TiTe$_2$(0001) on a ScAs(100) substrate / r2SCAN+rVV10 / work of separation: 0.45 J/m² / shortest distance across: 3.16 Å / contact potential: 0.69 eV
Gd$_2$BiO$_2$(001) on a Sr$_4$P$_2$O(001) substrate / r2SCAN+rVV10 (remark: this method failed a lab check: work of separation) / work of separation: 0.77 J/m²
Fm-3m YN(100) on F-43m ZnSe(100) / r2SCAN+rVV10 / work of separation: 1.12 J/m² / shortest distance across: 1.96 Å / interface dipole: -1.57 eV
SrMg(111) on a Ca$_2$GeO$_4$(010) substrate / r2SCAN+rVV10 (remark: this method failed a lab check: work of separation) / work of separation: 1.19 J/m²
Si$_2$CN$_4$(100) on a ZnAl$_2$S$_4$(100) substrate / r2SCAN+rVV10 / work of separation: 1.22 J/m² / shortest distance across: 1.84 Å / interface dipole: -0.62 eV
NbTe$_4$(100) on a V$_2$C(111) substrate / r2SCAN+rVV10 / work of separation: 2.27 J/m² / shortest distance across: 2.54 Å / contact potential: 1.05 eV
LaMg(100) on a BeO(10-10) substrate / r2SCAN+rVV10 (remark: this method failed a lab check: work of separation) / work of separation: 0.98 J/m²
NdHg(110) on a HfSiO$_4$(101) substrate / r2SCAN+rVV10 (remark: this method failed a lab check: work of separation) / work of separation: 2.14 J/m²
CsF(100) on a TiO$_2$(100) [P4$_2$/mnm] substrate / r2SCAN+rVV10 / work of separation: 0.204 J/m² / shortest distance across: 3.35 Å / interface dipole: -0.476 eV
P-3m1 Ti2O(01-11) on Fm-3m Al(100) / r2SCAN+rVV10 / work of separation: 2.65 J/m² / shortest distance across: 2.52 Å / contact potential: -0.70 eV
Ba$_3$As$_{14}$(011) on a hexagonal CdSe(10-10) substrate / r2SCAN+rVV10 / work of separation: 0.321 J/m² / shortest distance across: 2.59 Å / interface dipole: -0.309 eV
CoAl(110) on TaN-terminated ε-TaN-structured TaN(11−21) / r2SCAN+rVV10 / work of separation: 3.25 J/m² / work of adhesion (at most twice the metal's surface energy): 3.25 J/m² / contact angle: 77.5 degrees / spacing: 2.02 Å
Hf$_3$Ge(100) on a Rh$_2$O$_3$(100) substrate / r2SCAN+rVV10 (remark: this method failed a lab check: work of separation) / work of separation: 5.83 J/m²
Te$_2$SO$_7$(110) on a MgTe(10-10) substrate / r2SCAN+rVV10 / work of separation: 0.602 J/m² / shortest distance across: 1.97 Å / interface dipole: -0.442 eV
SrNb$_2$O$_6$(011) on a Ge(100) substrate, lattice match 2 / r2SCAN+rVV10 / work of separation: 1.06 J/m² / shortest distance across: 1.82 Å / interface dipole: -1.41 eV
GaP(110) on a Sb$_2$S$_3$(101) substrate, lattice match 2 / r2SCAN+rVV10 / work of separation: 0.795 J/m² / shortest distance across: 2.31 Å / interface dipole: -0.000739 eV
Im-3m Ta(110) on C2/c SrGa4O7(110), fit 2 / r2SCAN+rVV10 (remark: this method failed a lab check: work of separation) / work of separation: 2.27 J/m²
CsF(100) on a PbSe(100) substrate / r2SCAN+rVV10 / work of separation: 0.355 J/m² / shortest distance across: 3.07 Å / interface dipole: -1.57 eV
cubic LaAlO$_3$(110) on a PbSe(110) substrate / r2SCAN+rVV10 / work of separation: 0.58 J/m² / shortest distance across: 2.44 Å / interface dipole: 0.21 eV
Sn(110) on a Nb$_5$Te$_4$(110) substrate, lattice match 2 / r2SCAN+rVV10 / work of separation: 0.885 J/m² / shortest distance across: 2.90 Å / contact potential: 0.493 eV
P63/mmc Ta2AlC(0001) on Fm-3m Cu(110), fit 3 / r2SCAN+rVV10 / work of separation: 4.21 J/m² / shortest distance across: 2.45 Å / contact potential: 0.596 eV
Co$_2$AlSi$_2$(11-20) on a Ca$_3$AsN(100) substrate / r2SCAN+rVV10 (remark: this method failed a lab check: work of separation) / work of separation: 1.39 J/m²
ScAl$_3$(100) on a SnO(001) substrate / r2SCAN+rVV10 (remark: this method failed a lab check: work of separation) / work of separation: 0.89 J/m²
TlF(100) on a cubic LaAlO$_3$(110) substrate / r2SCAN+rVV10 / work of separation: 0.390 J/m² / shortest distance across: 2.85 Å / interface dipole: 0.0122 eV